Calculated properties

At the hybrid DFT (HSE06) level, a neutral vanadium self-interstitial in ScVP₂O₈ (C2/m, monoclinic) (relative to the pure elements, supercell of 36 atoms) (remark: doubtful: it includes the strain energy of another functional's geometry) shows a formation energy E_f of -0.26 eV.
At the vdW-DF2 level, Mg(Au) (q = 0) in KMgAuSe₂ (P2/c, monoclinic) (relative to the pure elements, supercell of 30 atoms) (remark: doubtful: it includes the strain energy of another functional's geometry) shows a formation energy E_f of -0.77 eV.
According to DFT (PBEsol), a neutral H interstitial in NbPt (P4/mmm) (32-atom cell, Nb-rich) has a formation energy E_f of 0.06 eV.
According to DFT (PBEsol), Asᵢ (q = 0) in CaCu₆As₂ (P4/mmm, tetragonal) (relative to the pure elements, supercell of 36 atoms) has a formation energy E_f of 1.20 eV.